DFT results

Q: What does DD-RSH-CAM give for the H interstitial (Hᵢ) in MgHg₂Se₃ (Imm2, No. 44)?
A: The trap level Et − Ev (+/0) is 1.33 eV and the trap depth Ec − Et (+/0) is 0.00 eV.

Q: What does r2SCAN+rVV10 with HSE06 band edges give for the H interstitial (Hᵢ) in Y₄GeTe₄ (C2/m, No. 12) (Δμ at the growth limit of lowest defect ΔHf)?
A: The charge-state +1 formation energy (EF at the VB maximum) is 0.82 eV, the charge-state 0 formation energy (EF at the VB maximum) is 0.99 eV and the charge-state -1 formation energy (EF at the VB maximum) is 1.27 eV.

Q: What does a learned potential, on a structure that it relaxed and DFT didn't give for Sc₃GaN (Pm-3m, No. 221) (partner: Mg(0001), face: (1 0 0))?
A: The work of adhesion to Mg(0001) from a machine-learning potential (structure relaxed with the potential, not with DFT) is 1.38 J m-2 and the wetting ratio with Mg(0001) from a machine-learned potential (structure relaxed with that potential, not with DFT) is 1.07.

Task: estimate the hybrid DFT (HSE06) result for Ba₅Sb₉ (Fdd2, No. 43).
Answer: calculated band gap with SOC 0.00 eV

Q: What does r2SCAN + SOC give for negative charge carriers (e⁻) in Rb₂PbCl₆ (Fm-3m, No. 225)?
A: The (PF/τ)_max (300 K) is 2.5 ×10¹⁰ W/(m K² s), the (PF/τ)_max (600 K) is 6.8 ×10¹⁰ W/(m K² s) and the (PF/τ)_max (900 K) is 12 ×10¹⁰ W/(m K² s).

Q: What does MS2 give for a neutral vacant Pd site (Va_Pd) (4-fold site) in Ca₂RhPd₃Ge₄ (P-4m2, No. 115) (supercell size: 40 atoms, reference: pure elements) (remark: doubtful: it includes the strain energy of another functional's geometry)?
A: The defect formation enthalpy ΔHf is 1.97 eV.

Task: estimate the HSEsol result for 3R-ZrCl2 (R3m).
Answer: formation energy per atom -1.92 eV/atom
Measurements on ZrCl2 (phase not stated) find a formation enthalpy of -502 kJ/mol, or -1.734 eV/atom (298.15 K).

Q: What does DFT (r2SCAN) give for Mg₃Pd₁₂Ag (P4/mmm, No. 123)?
A: The CIELAB lightness is 82, the a* coordinate in CIELAB color space is 3, the b* (CIELAB color) is -1 and the C* (CIELAB color) is 3.

Q: What does r2SCAN+SOC give for Y6P3TeS2 (C2/m) (+1.12% shear strain between [100] and [010])?
A: The near-Fermi-level density of states (DOS, window half-width ≈ 0.4 eV) is 0.327 states/eV per atom.

Task: estimate the r2SCAN+rVV10 with HSE06 band edges result for F-43m ZnTe(110) on Pna21 BiInO3(010).
Answer: band offset VBM(ZnTe) − VBM(BiInO₃) 1.64 eV

Task: estimate the RPA@r2SCAN result for YAlWO₆ (P312, No. 149).
Answer: formation energy per atom -3.04 eV/atom

Task: estimate the r2SCAN+rVV10 result for C₁₄H₁₅ClO₂ (P2₁, No. 4).
Answer: shear modulus G 4.7 GPa, Young modulus 12.2 GPa, Poisson coefficient 0.29, crystal density 1.43 g cm⁻³, B 9.4 GPa and AU 0.53